Calculated properties

Task: estimate the DFT (PBE) result for Li8MgMn3Ir4 (P-42m).
Answer: unit cell volume (16 atoms) 219.2 Å³

Task: estimate the DFT (r2SCAN) result for DyFe2SiC (Cmcm).
Answer: volume of the conventional unit cell 270.0 Å³ and number of atoms in the cell 20

Task: estimate the DFT (PBEsol) result for Pb2CaTa3O9 (P4/mmm).
Answer: volume of the unit cell (15 atoms) 195.4 Å³ and volume per atom 13.03 Å³

Q: What does r2SCAN+rVV10 give for Ba6Bi2PS (P21/c)?
A: The volume of the unit cell is 840.6 Å³ and the number of atoms in the cell is 20.

Task: estimate the r2SCAN+D3(BJ)-ATM result for BaMg2Bi2O8 (R-3).
Answer: unit cell volume (hexagonal axes) 561.3 Å³, number of formula units Z 3 and volume per atom 14.39 Å³

Q: What does PW91 give for K2Mg3Ga3 (R3m)?
A: The cell volume (hexagonal axes, Z = 3) is 593.7 Å³.

Task: estimate the DFT (r2SCAN) result for YIn3O6 (Pm).
Answer: volume of the unit cell 251.3 Å³ and number of formula units Z 2

Task: estimate the vdW-DF2 result for SrAl2O4 (P21).
Answer: cell volume 406.8 Å³, number of formula units Z 4 and volume per atom 14.53 Å³

Task: estimate the DFT (LDA) result for SbGa3N2As2 (P3m1).
Answer: unit cell volume 133.0 Å³ and number of formula units Z 1

Task: estimate the r2SCAN+SOC result for Mo2C (P-3m1).
Answer: volume of the conventional unit cell 37.46 Å³ and number of formula units Z 1

Q: What does r2SCAN+rVV10 give for K3Ag2PbCl9 (P-3m1)?
A: The unit-cell volume (15 atoms) is 419.8 Å³ and the volume per atom is 27.99 Å³.

Q: What does DFT (r2SCAN) give for BaNbNO2 (P4mm)?
A: The cell volume V is 73.14 Å³ and the number of formula units Z is 1.

Task: estimate the BEEF-vdW result for Fe2SiO4 (Pnma).
Answer: volume of the unit cell 316.1 Å³ and number of atoms in the cell 28

Q: What does revTPSS give for CsCaSbCl6 (P312)?
A: The unit cell volume (Z = 1) is 340.5 Å³.

Q: What does rev-vdW-DF2 give for orthoferrite SmFeO3 (Pnma)?
A: The conventional cell volume (20 atoms) is 232.4 Å³.

Q: What does PET-OMAD-S+D3(BJ) (machine-learned potential) give for BiSbSe2Te (R3m)?
A: The unit cell volume (hexagonal axes) is 408.1 Å³ and the number of formula units Z is 3.